[PET-OMAD-S (machine-learned potential)] TiS2 (titanium(IV) sulfide) (space group P42/mnm, no. 136): cell volume (6 atoms) = 113.4 Å³, volume per atom = 18.90 Å³
[AM05] ZnSe (zinc(II) selenide): cell volume = 185.1 Å³, number of atoms in the cell = 8
[GGA-PBEsol] MoN4Ti2Zr (space group P4/mmm, no. 123): cell volume (8 atoms) = 81.27 Å³, volume per atom = 10.16 Å³
[GGA-PBEsol] K3Li (space group Fm-3m): cell volume = 880.9 Å³, number of formula units Z = 4
[r²SCAN] PtSTe (space group F-43m, no. 216): cell volume = 1209 Å³, number of formula units Z = 16
[GGA-PBEsol] Al4Sb2SeSn (space group I-42m, no. 121): cell volume (16 atoms) = 448.1 Å³
[LDA] Au2CaSi2 (space group I4/mmm, no. 139): cell volume = 182.0 Å³, number of formula units Z = 2, volume per atom = 18.20 Å³
[r²SCAN+rVV10] ordered Sn0.5Ge0.5F2 (space group Cmce, no. 64): cell volume = 776.6 Å³, number of atoms in the cell = 48
[r²SCAN] Ca3LiN4Nb (space group P-1, no. 2): cell volume (Z = 2) = 274.0 Å³
[r²SCAN] AlCoSi (space group F-43m, no. 216): cell volume (Z = 4) = 162.2 Å³
[r²SCAN+rVV10] BaCuScSe3 (space group Cmcm, no. 63): cell volume (Z = 4) = 570.2 Å³
[r²SCAN] Al8Ir (space group I4/mmm, no. 139): cell volume (Z = 2) = 273.9 Å³